DFT results

1. AgLi2PSe4 (I-42m, tetragonal): PET-MAD-S 1.6+D3(BJ) (machine-learned potential) unit-cell volume 360.5 Å³, number of formula units Z 2
2. ZrSb (P63/mmc): DFT-r2SCAN cell volume V (Z = 4) 200.0 Å³, volume per atom 25.00 Å³